First-principles data

Calculations on Ga2 Ge1 Mg1 N4 [Pmm2, No. 25] with DFT-LDA yield a lowest optical phonon at the zone centre (negative if imaginary) of 141.3 cm⁻¹.

With r2SCAN meta-GGA, we obtain for Li3 Na3 Po2 Te1 [Imm2, No. 44] a lowest optical phonon at the zone centre (negative if imaginary) of 43.82 cm⁻¹, a mean electronic relative permittivity of 4.606 and a long-wavelength refractive index (mean over directions) of 2.146.

Calculations on Br3 Cl1 Cs2 Hg1 [Cm, No. 8] with HSE06 hybrid DFT yield a lowest optical phonon at the zone centre (negative if imaginary) of -35.23 cm⁻¹.

With r2SCAN meta-GGA, we obtain for Bi1 In2 Sb1 Se4 [P2/m, No. 10] a lowest optical phonon at the zone centre (negative if imaginary) of -48.28 cm⁻¹.

With PET-OMat-S (machine-learned potential), we obtain for Cu3 Nb1 [P63/mmc, No. 194] a lowest optical phonon at the zone centre (negative if imaginary) of 59.41 cm⁻¹.

Calculations on Cd1 Hf5 [P4/mmm, No. 123] (uniaxial ε_[100] = +2%, ε⊥ = 0) with r2SCAN meta-GGA yield a lowest optical phonon at the zone centre (negative if imaginary) of 53.76 cm⁻¹.

With r2SCAN meta-GGA, we obtain for Mg2STe [P3m1] (-3% uniaxial strain along [0001]) a lowest optical phonon at the zone centre (negative if imaginary) of 32.50 cm⁻¹.

With r2SCAN meta-GGA, we obtain for Bi1 In1 O2 [P63/mmc, No. 194] ((11-20)-plane biaxial strain: -3.6%) a lowest optical phonon at the zone centre (negative if imaginary) of 25.56 cm⁻¹.

Calculations on Hf1 Sn2 Te6 [P-3m1, No. 164] ((0001)-plane biaxial strain: -1%) with r2SCAN+D3(BJ) yield a lowest optical phonon at the zone centre (negative if imaginary) of 14.46 cm⁻¹.

Calculations on Br1 Ca1 N1 Sr1 [R-3m, No. 166] with DFT (PBEsol) yield a lowest optical phonon at the zone centre (negative if imaginary) of 51.45 cm⁻¹, a mean electronic relative permittivity of 5.147, a long-wavelength refractive index (mean over directions) of 2.269 and a birefringence (extraordinary less ordinary index) of -0.045.

With r2SCAN meta-GGA, we obtain for Mg1 Pb3 S2 Se2 [R3m, No. 160] a lowest optical phonon at the zone centre (negative if imaginary) of 36.53 cm⁻¹.

Calculations on Ag3 Al2 Ca1 [Cmmm, No. 65] with DFT (PBEsol) yield a lowest optical phonon at the zone centre (negative if imaginary) of 65.22 cm⁻¹, an electron-phonon coupling constant λ of 0.306 and an electrons' mean free path at 300 K of 12.94 nm.